Calculated properties

Q: What does DFT-LDA give for tetragonal BaCaZr<sub>2</sub>O<sub>6</sub> [I-42m]?
A: The cell volume is 268.7 Å³, the number of formula units Z is 2 and the volume per atom is 13.44 Å³.

Q: What does DFT (PBE) give for Y3Cr6Co7C2 [P6/mmm]?
A: The cell volume is 235.8 Å³, the number of formula units Z is 1 and the volume per atom is 13.10 Å³.

Q: What does DFT (PBEsol) give for tetragonal zinc thioindate [I-4]?
A: The cell volume is 326.8 Å³ and the number of atoms in the cell is 14.

Task: estimate the PW91 result for Cd2SSe [P-4m2].
Answer: cell volume 110.4 Å³, number of formula units Z 1 and volume per atom 27.61 Å³

Q: What does DFT (PBE) give for orthorhombic Fe<sub>2</sub>PtPd [Pmmm]?
A: The cell volume (4 atoms) is 55.68 Å³.

Task: estimate the DFT (PBE) result for tetragonal ordered Si<sub>0.5</sub>Ge<sub>0.25</sub>Sn<sub>0.25</sub> [P-4m2].
Answer: cell volume 99.59 Å³ and number of atoms in the cell 4

Task: estimate the r2SCAN+rVV10 result for trigonal SrGe<sub>3</sub>Br<sub>6</sub> [P3m1].
Answer: cell volume (Z = 1) 316.4 Å³ and volume per atom 31.64 Å³

Q: What does MACE-MPA-0 (machine-learned potential) give for Co3Sn2S2 [R-3m]?
A: The cell volume (hexagonal axes, Z = 3) is 326.5 Å³.

Q: What does DFT (r2SCAN) give for trigonal molybdenum hemicarbide [P-31m]?
A: The cell volume is 112.0 Å³, the number of atoms in the cell is 9 and the volume per atom is 12.44 Å³.

Task: estimate the DFT (PBEsol) result for TiVMoN3 [P3m1].
Answer: cell volume (Z = 1) 55.31 Å³

Task: estimate the DFT (r2SCAN) result for Pb2ZrSnO6 [Pmm2].
Answer: cell volume 141.7 Å³, number of formula units Z 1 and volume per atom 14.17 Å³

Q: What does DFT (PBEsol) give for VMo2SiC4 [P3m1]?
A: The cell volume is 93.17 Å³ and the number of formula units Z is 1.